R32 Ni3Se2(01-12) on a R-3c AlF3(10-14) substrate by r2SCAN+rVV10 (remark: this method failed a lab check: work of separation) => work of separation 0.48 J/m^2
Im-3m Nb(100) on an I4/mmm TiGa3(112) substrate by r2SCAN+rVV10 => work of separation 3.40 J/m^2, shortest interfacial contact distance 2.56 Å, ΔΦ (Nb relative to TiGa3) -0.50 eV
I4mm BaSrTi2O6(100) [perovskite (110)] on a F-43m BP(110) substrate by r2SCAN+rVV10 => work of separation 1.71 J/m^2, shortest interfacial contact distance 1.46 Å, interface dipole (ID) -1.86 eV
P63/mmc BN(0001) on a F-43m ZrCoBi(110) substrate by r2SCAN+rVV10 => work of separation 0.39 J/m^2, shortest interfacial contact distance 2.90 Å, interface dipole (ID) -0.78 eV
P63/mmc MnAs(10-11) on a Pmn21 TaIrTe4(001) substrate by r2SCAN+rVV10 => work of separation 0.99 J/m^2, shortest interfacial contact distance 2.79 Å, ΔΦ (MnAs relative to TaIrTe4) -1.02 eV
I4/mmm NbGa3(001) on P63/mcm Zr5Si3(10-10) by r2SCAN+rVV10 => work of separation 3.62 J/m^2, shortest interfacial contact distance 2.75 Å, ΔΦ (NbGa3 relative to Zr5Si3) 1.08 eV
P63/mmc Hf2S(10-10) on a C2/m Hf2Te(100) substrate by r2SCAN+rVV10 => work of separation 1.67 J/m^2, shortest interfacial contact distance 2.42 Å, ΔΦ (Hf2S relative to Hf2Te) 0.32 eV
Pnma LaYO3(110) on a Pnna BiNbO4(010) substrate by r2SCAN+rVV10 => work of separation 1.25 J/m^2, shortest interfacial contact distance 2.14 Å, interface dipole (ID) -1.61 eV